Task: estimate the MACE-MPA-0 (machine-learned potential) result for tetragonal Sb2O2Te (#139).
Answer: unit cell volume (10 atoms) 191.0 Å³ and volume per atom 19.10 Å³